First-principles data

compound	symmetry	case	functional	result	expt.
AlCu	R3̄m	-	DFT (PBEsol)	density of electronic states g(E) within roughly 0.2 eV on either side of the Fermi level 0.308 states/eV per atom; Fermi velocity averaged over the Fermi surface 9.603 10⁵ m/s	-
fluorite-type CoSi₂	Fm3̄m	at p = 10 GPa	DFT (r2SCAN)	density of electronic states g(E) within roughly 0.2 eV on either side of the Fermi level 0.306 states/eV per atom; Fermi velocity averaged over the Fermi surface 8.112 10⁵ m/s; free-carrier plasma energy averaged over all directions 6.749 eV; direction-averaged ρλ 9.070 10⁻¹⁶ Ω m²	CoSi2 (Fm-3m) at ambient pressure: plasma energy 5.8 eV (optical)
Bi₄O₃Te₃	C2	-	PBE+D3(BJ)	density of electronic states g(E) within roughly 0.2 eV on either side of the Fermi level 0.058 states/eV per atom	-
TaW₂CN₂	P6̄m2	-	rVV10	density of electronic states g(E) within roughly 0.2 eV on either side of the Fermi level 0.330 states/eV per atom	-